Calculated properties

aluminium nitride (AlN), Li substituting for Al paired with Y substituting for Al (LiAl–YAl) by DFT-r2SCAN (remark: the host may rearrange around Li_Al–Y_Al(+2); the host may rearrange around Li_Al–Y_Al(+1)) => trap level E_t − E_v (1+/2+) -0.36 eV
Cd2GeSiP4 (I-4), As substituting for Si (AsSi) by DFT-HSE06 => trap level E_t − E_v (0/1+) 1.52 eV, trap depth E_c − E_t (0/1+) 0.56 eV, trap level E_t − E_v (1-/0) 1.71 eV, trap depth E_c − E_t (1-/0) 0.37 eV